Calculated properties

Crystal & Symmetry & System & Functional & Result \\
\hline
Rb4Ac3PuS8 & R-3m & - & r2SCAN+rVV10 & principal EFG component Vzz at the Ac site 16.8 ×10²¹ V/m²; EFG asymmetry parameter η at the Ac site 0.33 \\
CrB-type ZrPt & - & - & DFT (r2SCAN) & absorptive part of the interband relative permittivity at 0.5 eV 55; absorptive part of the interband relative permittivity at 0.75 eV 54; absorptive part of the interband relative permittivity at 1 eV 43; absorptive part of the interband relative permittivity at 1.25 eV 30; absorptive part of the interband relative permittivity at 1.5 eV 23; absorptive part of the interband relative permittivity at 2 eV 16 \\
ordered SnS1.5Se0.5 & P-1 & (001) in-plane biaxial strain of -3.6% & rev-vdW-DF2 & calculated energy gap 0.2 eV \\
Cr6GaAs & R-3 & - & DFT (r2SCAN) & elastic constant C15 -3.8 GPa \\
Na2TiWO6 & P4mm & - & DFT (r2SCAN) & average electron effective mass 0.50 mₑ \\
In4Al2P3As3 & P3m1 & on the lattice of In4Ga2P3As3 & r2SCAN0 & calculated energy gap 2.3 eV \\
K2Al(SO4)F3 & Pbcn & - & DFT (r2SCAN) & mean on-site force constant Φii of K 39 N/m; mean on-site force constant Φii of Al 375 N/m; mean on-site force constant Φii of S 1277 N/m; mean on-site force constant Φii of O 380 N/m; mean on-site force constant Φii of F 142 N/m \\
BSeF & R3m & - & HSE06+D3(BJ) & calculated energy gap 4.1 eV \\
HfTi2NiCu2Al3 & Amm2 & - & DFT (r2SCAN) & dNN(Cu–Al) 2.40 Å; dNN(Ni–Al) 2.44 Å; dNN(Ti–Ni) 2.58 Å; dNN(Hf–Ni) 2.67 Å \\
Y2In3N5 & Cmc21 & - & DFT (r2SCAN) & theoretical density 5.96 g/cm^3; energy above the convex hull of competing phases 99 meV per atom; cohesive energy Ec 4.68 eV atom⁻¹ \\
CsSnSe3 & P-1 & Sb-for-Se substitution, 2i site, fractional coordinates 0.19, 0.62, 0.61, growth regime where this defect forms most readily & r2SCAN+rVV10 with HSE06 band edges & defect formation energy ΔHD,q (q = +1, EF = EV) 0.38 eV; defect formation energy ΔHD,q (q = 0, EF = EV) 1.46 eV; defect formation energy ΔHD,q (q = -1, EF = EV) 2.93 eV \\
TmCuSi & P6_3/mmc & - & DFT (r2SCAN) & elastic constant C11 233 GPa; elastic constant C12 63.5 GPa; elastic constant C13 73.1 GPa; elastic constant C33 117 GPa; elastic constant C44 67.7 GPa \\